{"compound": "KCe(SO4)2", "space_group": "P-1", "method": "HSE06", "calculated bandgap [eV]": 4.81}